Calculations on bcc Cs (100) on top of δ-NbN (100) with r2SCAN+rVV10 yield a work of separation of 0.400 J/m², a shortest distance across of 3.33 Å and a contact potential of -1.09 eV.
With r2SCAN+rVV10, we obtain for rhombohedral B13C2 (0001) on top of orthorhombic SiSe2 (100) (remark: this method failed a lab check: work of separation) a work of separation of 1.04 J/m².
Calculations on rock-salt LiI (111) on top of orthorhombic Ag5SbS4 (110) with r2SCAN+rVV10 yield a work of separation of 0.75 J/m², a shortest distance across of 2.50 Å and an interface dipole of 0.13 eV.
With r2SCAN+rVV10, we obtain for Pm-3m KNiF3(100) on P4/nmm Bi2OS2(001) a work of separation of 1.24 J/m², a shortest distance across of 2.40 Å and an interface dipole of 0.635 eV.